Calculated properties

Task: estimate the r²SCAN+D3(BJ) result for hexagonal GaTe [P63/mmc] (+3.6% shear strain between [11-20] and [1-100]).
Answer: frequency of the lowest Γ-point optical mode (negative values denote imaginary frequencies) 15.44 cm⁻¹

Q: What does rev-vdW-DF2 give for Pb2Nb2O3(SeO3)4 [C2/c, monoclinic]?
A: The calculated band gap Eg is 2.71 eV.
In experiments on Pb2Nb2O3(SeO3)4 (monoclinic), the band gap is 3.15 eV.

Q: What does DFT (r2SCAN) give for BaZnAsF [P4/nmm, tetragonal] (using the SrZnAsF cell parameters)?
A: The mean NN distance is 2.539 Å and the mean distance between the barium site and the 4 closest atoms is 2.558 Å.

Task: estimate the HSE06+SOC result for MoTe4Br [P-1].
Answer: σ/τ in the direction of maximum conductivity at zero doping and T = 600 K 8.4e-05 ×10¹⁸ per Ω m s, σ/τ in the direction of maximum conductivity at zero doping and T = 900 K 0.0088 ×10¹⁸ per Ω m s, σ/τ (no doping, second principal direction, T = 600 K) 3.3e-05 ×10¹⁸ per Ω m s, σ/τ (no doping, second principal direction, T = 900 K) 0.0035 ×10¹⁸ per Ω m s, undoped σ/τ along the least conducting axis at 600 K 2.4e-05 ×10¹⁸ per Ω m s and undoped σ/τ along the least conducting axis at 900 K 0.0029 ×10¹⁸ per Ω m s

Q: What does DFT (r2SCAN) give for Pd2Pt2Zn [Immm]?
A: The hyperbolic bandwidth is 0.00 eV and the mean imaginary part of the interband dielectric function from 800 to 2500 nm is 59.

Task: estimate the DFT (r2SCAN) result for La4Sc [R-3m].
Answer: Fermi-level DOS projected onto La 5d orbitals (per eV per La atom) 0.82, Fermi-level DOS projected onto La 4f orbitals (per eV per La atom) 0.11 and Fermi-level DOS projected onto Sc 3d orbitals (per eV per Sc atom) 1.10

Q: What does DFT-LDA give for NaLiCs2S2 [C2/m]?
A: The V/N is 30.5 Å³/atom.

Q: What does hybrid DFT (HSE06) give for the (111) surface of Ru2CrGe [Fm-3m] (ending in Ru over Cr, from the bulk band edges)?
A: The surface electron affinity is 3.56 eV.